Simulation summary

We ran DFT-r2SCAN on Y2Pd2Cu15 in R-3m and found that its energy above the convex hull is 31 meV/atom, its cohesive energy is 4.13 eV/atom, its DOS at the Fermi level is 0.34 per eV per atom, its bare Sommerfeld coefficient is 15.4 mJ/(mol K²) and its crystal density is 8.57 g cm⁻³. We ran DFT-r2SCAN on SrLaCu4 in Pmmm and found that its energy above the convex hull is 39 meV/atom, its cohesive energy is 3.65 eV/atom, its DOS at the Fermi level is 0.65 per eV per atom, its bare Sommerfeld coefficient is 9.12 mJ/(mol K²) and its crystal density is 6.25 g cm⁻³. When Ir8Pd in I4/mmm is calculated with DFT-r2SCAN, the energy above the convex hull is 51 meV/atom, the cohesive energy is 6.74 eV/atom, the DOS at the Fermi level is 1.03 per eV per atom, the bare Sommerfeld coefficient is 21.78 mJ/(mol K²), the crystal density is 21.26 g cm⁻³ and the E_form (SOC) is 0.045 eV/atom. We ran DFT-r2SCAN on Na3LiSb2Se6 in C2/m and found that its energy above the convex hull is 48 meV/atom, its cohesive energy is 2.89 eV/atom, its DOS at the Fermi level is 0.41 per eV per atom, its bare Sommerfeld coefficient is 11.8 mJ/(mol K²), its crystal density is 4.57 g cm⁻³ and its E_form (SOC) is -0.802 eV/atom. We ran DFT-r2SCAN on TaVPd4 in C2/m and found that its energy above the convex hull is 15 meV/atom, its cohesive energy is 5.23 eV/atom, its DOS at the Fermi level is 0.44 per eV per atom, its bare Sommerfeld coefficient is 6.18 mJ/(mol K²), its crystal density is 12.08 g cm⁻³ and its E_form (SOC) is -0.393 eV/atom. We ran DFT-r2SCAN on Ba2AuGa in P21/m and found that its energy above the convex hull is 43 meV/atom, its cohesive energy is 3.18 eV/atom, its DOS at the Fermi level is 0.46 per eV per atom, its bare Sommerfeld coefficient is 4.36 mJ/(mol K²), its crystal density is 6.54 g cm⁻³ and its E_form (SOC) is -0.603 eV/atom. When Nb3GeB in Cmcm is calculated with DFT-r2SCAN, the energy above the convex hull is 77 meV/atom, the cohesive energy is 6.46 eV/atom, the DOS at the Fermi level is 0.31 per eV per atom, the bare Sommerfeld coefficient is 3.70 mJ/(mol K²) and the crystal density is 7.88 g cm⁻³. We ran DFT-r2SCAN on Ra2EuTeO6 in Fm-3m and found that its energy above the convex hull is 0.0 meV/atom, its cohesive energy is 4.95 eV/atom, its DOS at the Fermi level is 0.10 per eV per atom, its bare Sommerfeld coefficient is 2.4 mJ/(mol K²), its crystal density is 8.38 g cm⁻³ and its E_form (SOC) is -2.495 eV/atom. We ran DFT-r2SCAN on CrPd4Au in C2/m and found that its energy above the convex hull is 22 meV/atom, its cohesive energy is 4.01 eV/atom, its DOS at the Fermi level is 0.95 per eV per atom, its bare Sommerfeld coefficient is 13.44 mJ/(mol K²), its crystal density is 12.24 g cm⁻³ and its E_form (SOC) is -0.128 eV/atom. We ran DFT-r2SCAN on FeNi14Ge in Amm2 and found that its energy above the convex hull is 66 meV/atom, its cohesive energy is 4.63 eV/atom, its DOS at the Fermi level is 1.05 per eV per atom, its bare Sommerfeld coefficient is 39.4 mJ/(mol K²) and its crystal density is 9.15 g cm⁻³. When La6Al3S14 in P3 is calculated with DFT-r2SCAN, the energy above the convex hull is 42 meV/atom, the cohesive energy is 5.35 eV/atom, the DOS at the Fermi level is 0.39 per eV per atom, the bare Sommerfeld coefficient is 21.2 mJ/(mol K²) and the crystal density is 4.19 g cm⁻³. When Lu2Ta2O7 in Fd-3m is calculated with DFT-r2SCAN, the energy above the convex hull is 126 meV/atom, the cohesive energy is 7.34 eV/atom, the DOS at the Fermi level is 0.09 per eV per atom, the bare Sommerfeld coefficient is 2.3 mJ/(mol K²), the crystal density is 10.48 g cm⁻³ and the E_form (SOC) is -3.298 eV/atom. When Ba2MgPd4Sb3 in P-4m2 is calculated with DFT-r2SCAN, the energy above the convex hull is 19 meV/atom, the cohesive energy is 3.85 eV/atom, the DOS at the Fermi level is 0.48 per eV per atom, the bare Sommerfeld coefficient is 11.3 mJ/(mol K²), the crystal density is 7.53 g cm⁻³ and the E_form (SOC) is -0.865 eV/atom. We ran DFT-r2SCAN on Y12Co6Ag in Im-3 and found that its energy above the convex hull is 32 meV/atom, its cohesive energy is 4.32 eV/atom, its DOS at the Fermi level is 0.84 per eV per atom, its bare Sommerfeld coefficient is 37.4 mJ/(mol K²) and its crystal density is 5.56 g cm⁻³. When Hf4In2CP in P-3m1 is calculated with DFT-r2SCAN, the energy above the convex hull is 50 meV/atom, the cohesive energy is 5.96 eV/atom, the DOS at the Fermi level is 0.38 per eV per atom, the bare Sommerfeld coefficient is 7.12 mJ/(mol K²), the crystal density is 10.77 g cm⁻³ and the E_form (SOC) is -0.805 eV/atom. We ran DFT-r2SCAN on Mn3FeGe2 in Ibam and found that its energy above the convex hull is 8 meV/atom, its cohesive energy is 3.85 eV/atom, its DOS at the Fermi level is 0.70 per eV per atom, its bare Sommerfeld coefficient is 9.90 mJ/(mol K²) and its crystal density is 6.95 g cm⁻³. When Ba2Sr6In in Pm is calculated with DFT-r2SCAN, the energy above the convex hull is 45 meV/atom, the cohesive energy is 2.03 eV/atom, the DOS at the Fermi level is 0.53 per eV per atom, the bare Sommerfeld coefficient is 11.25 mJ/(mol K²) and the crystal density is 3.06 g cm⁻³. When TiTaNi in Fddd is calculated with DFT-r2SCAN, the energy above the convex hull is 16 meV/atom, the cohesive energy is 6.02 eV/atom, the DOS at the Fermi level is 0.91 per eV per atom, the bare Sommerfeld coefficient is 6.45 mJ/(mol K²), the crystal density is 10.57 g cm⁻³ and the E_form (SOC) is -0.257 eV/atom. When MoCr2Pt9 in P4/mmm is calculated with DFT-r2SCAN, the energy above the convex hull is 19 meV/atom, the cohesive energy is 5.62 eV/atom, the DOS at the Fermi level is 1.03 per eV per atom, the bare Sommerfeld coefficient is 29.3 mJ/(mol K²), the crystal density is 18.04 g cm⁻³ and the E_form (SOC) is -0.299 eV/atom. When Ca3Cu4Zn4 in Immm is calculated with DFT-r2SCAN, the energy above the convex hull is 49 meV/atom, the cohesive energy is 2.70 eV/atom, the DOS at the Fermi level is 0.45 per eV per atom, the bare Sommerfeld coefficient is 11.7 mJ/(mol K²) and the crystal density is 5.03 g cm⁻³. When YPtCuSi2 in P4/nmm is calculated with DFT-r2SCAN, the energy above the convex hull is 11 meV/atom, the cohesive energy is 5.51 eV/atom, the DOS at the Fermi level is 0.29 per eV per atom, the bare Sommerfeld coefficient is 3.45 mJ/(mol K²), the crystal density is 8.10 g cm⁻³ and the E_form (SOC) is -0.900 eV/atom. When La3RhIrPdSn3 in P-6 is calculated with DFT-r2SCAN, the energy above the convex hull is 0.0 meV/atom, the cohesive energy is 5.20 eV/atom, the DOS at the Fermi level is 0.56 per eV per atom, the bare Sommerfeld coefficient is 11.88 mJ/(mol K²), the crystal density is 9.26 g cm⁻³ and the E_form (SOC) is -0.951 eV/atom. We ran DFT-r2SCAN on Ba2Cu2CrF12 in P-1 and found that its energy above the convex hull is 0.0 meV/atom, its cohesive energy is 4.53 eV/atom, its DOS at the Fermi level is 0.25 per eV per atom, its bare Sommerfeld coefficient is 10.0 mJ/(mol K²) and its crystal density is 5.06 g cm⁻³. When Y4CoRh in C2/c is calculated with DFT-r2SCAN, the energy above the convex hull is 63 meV/atom, the cohesive energy is 4.76 eV/atom, the DOS at the Fermi level is 0.57 per eV per atom, the bare Sommerfeld coefficient is 7.98 mJ/(mol K²) and the crystal density is 5.75 g cm⁻³.